{"formula": "CaZnTeO5", "sg": "C2/c", "case": "neutral Zn-on-Te antisite, 32-atom cell", "xc": "HSE", "calculated width of the largest electronic gap close to EF [eV]": 2.078, "calculated HOMO-LUMO gap [eV]": 0.667, "total spin moment ms of the cell [μ_B]": 2, "maximum site-projected spin moment [μ_B]": 0.899}
{"formula": "HfPd₁₄Zn", "sg": "P4/mmm", "xc": "r²SCAN", "hafnium 5d occupation number per atom": 2.6, "centroid of the occupied Hf 5d PDOS (EF = 0) [eV]": -3.35, "palladium 4d occupation number per atom": 9.3, "centroid of the occupied Pd 4d PDOS (EF = 0) [eV]": -2.60, "zinc 3d occupation number per atom": 10, "centroid of the occupied Zn 3d PDOS (EF = 0) [eV]": -6.96}
{"formula": "Sb2As2OSe2S3", "sg": "P21", "xc": "r²SCAN+D4", "net magnetization [μB per atom]": 0.00}
{"formula": "Cs₂YScSe₄", "sg": "P-3m1", "xc": "r²SCAN+rVV10", "⟨V_Bader⟩(Cs) [Å³]": 35.6, "⟨V_Bader⟩(Y) [Å³]": 15.1, "⟨V_Bader⟩(Sc) [Å³]": 11.4, "⟨V_Bader⟩(Se) [Å³]": 36.2}
{"formula": "Y₃InO₆", "sg": "R-3", "case": "Zr replacing Y, at the defect's most favorable μ limit", "xc": "r²SCAN with HSE06 band edges", "defect formation energy at the valence band maximum (q = +1) [eV]": -2.76, "defect formation energy at the valence band maximum (q = -1) [eV]": 6.45}
{"formula": "K₂ThSeS₂", "sg": "C2/m", "case": "vacant Th site, at the defect's most favorable μ limit", "xc": "r²SCAN+rVV10 with HSE06 band edges", "remark": "further charges may be stable", "defect formation energy E^f for a mid-gap Fermi level [eV]": 3.41}
{"formula": "rhodonite (MnSiO₃)", "xc": "HSE", "calculated minimum direct band gap [eV]": 4.31}
{"formula": "Fe₄Au", "sg": "I4/m", "xc": "r²SCAN + spin-orbit coupling", "orbital moment of Au for c-axis magnetisation [μ_B]": 0.068, "Au orbital magnetic moment (spin quantization axis along a) [μ_B]": 0.061}
{"formula": "Y₂CrPt₃Si₄", "sg": "P-4m2", "xc": "r²SCAN", "N(EF) [per eV per atom]": 0.29}
{"formula": "RbNaCd₃O₄ (010)", "sg": "Cm", "xc": "r²SCAN", "specific surface energy [J/m²]": 0.75}
{"formula": "CsNpBr₄", "sg": "Cmcm", "xc": "r²SCAN+rVV10", "distance to the convex hull [meV/atom]": 83, "atomization energy per atom [eV/atom]": 3.87, "mass per unit volume [g/cc]": 4.77, "E_form (SOC) [eV/atom]": -1.856}
{"formula": "Sc2Mg2Hf", "sg": "I4/mmm", "xc": "r²SCAN", "remark": "metallic, and in good metals electrons carry most of the heat", "bulk modulus divided by modulus of rigidity": 1.51, "longitudinal wave speed cL [km/s]": 4.88, "shear wave velocity [km/s]": 2.89, "Debye velocity [km/s]": 3.20, "Debye temperature [K]": 334, "minimal lattice thermal conductivity (k_min) [W/m-K]": 0.73}